We ran r2SCAN on Chevrel-phase LaMo6S8 and found that its centroid of the occupied S 3p PDOS (EF = 0) is -3.88 eV.